Calculated properties

Within r2SCAN+rVV10, NaEu(C<sub>2</sub>O<sub>4</sub>)(SO<sub>3</sub>)·3H<sub>2</sub>O (P-1, No. 2) is found to have an elastic tensor component C<sub>45</sub> of 2.5 GPa, an elastic tensor component C<sub>46</sub> of -0.2 GPa and an elastic tensor component C<sub>56</sub> of -5.0 GPa.
Within DFT (r2SCAN), YZrRu6B4 (Pmmm) is found to have an elastic tensor component C<sub>11</sub> of 430 GPa, an elastic tensor component C<sub>12</sub> of 151 GPa, an elastic tensor component C<sub>13</sub> of 171 GPa, an elastic tensor component C<sub>22</sub> of 390 GPa, an elastic tensor component C<sub>23</sub> of 205 GPa and an elastic tensor component C<sub>33</sub> of 385 GPa.